Simulation summary

tetragonal Sc4CSb2 (space group No. 139); r²SCAN+SOC; cell volume V: 293.0 Å³; number of formula units Z: 2
rhombohedral Zn2STe (space group No. 160); PBEsol; unit cell volume (hexagonal axes): 845.3 Å³; number of formula units Z: 9; volume per atom: 23.48 Å³
CoIr3 (space group Pmmm); PBE; cell volume V: 54.73 Å³; number of atoms in the cell: 4
LaMg2Ga2 (space group I4/mmm); r2SCAN; unit cell volume: 229.0 Å³; number of formula units Z: 2
trigonal PbInPSe (space group No. 156); rev-vdW-DF2; cell volume (4 atoms): 113.0 Å³
Hf8C2O (space group C2/m); r2SCAN; volume of the conventional unit cell (22 atoms): 380.6 Å³
monoclinic Fe2O9S2 (space group No. 12); r²SCAN+U; unit-cell volume: 322.4 Å³; number of formula units Z: 2
monoclinic FeZrMgGe2 (space group No. 12); PBEsol; cell volume V (Z = 4): 326.7 Å³
RuPdNi2 (space group P4/mmm); r2SCAN (remark: doubtful: a missing or small moment may come from starting with too little spin, or none); volume of the conventional unit cell: 49.47 Å³; number of atoms in the cell: 4
monoclinic ZrHfSi4C6 (space group No. 8); PBEsol; volume of the unit cell: 288.0 Å³; number of formula units Z: 2; volume per atom: 12.00 Å³
trigonal AlIn2Sb3 (space group No. 156); r2SCAN; cell volume V: 198.3 Å³; number of formula units Z: 1; volume per atom: 33.05 Å³
hexagonal AuCaSb (space group No. 186); r2SCAN; volume of the conventional unit cell: 150.9 Å³; number of formula units Z: 2
triclinic AuNa23Si12O36 (space group No. 1); HSE06; cell volume: 935.3 Å³; number of formula units Z: 1
orthorhombic NiYGe3 (space group No. 65); r2SCAN; conventional cell volume (20 atoms): 358.0 Å³
monoclinic Zr2MnK2Te6 (space group No. 12); r²SCAN+rVV10; conventional cell volume: 743.6 Å³; number of atoms in the cell: 22
rutile CoF2; r²SCAN+rVV10; cell volume V (Z = 2): 68.46 Å³; volume per atom: 11.41 Å³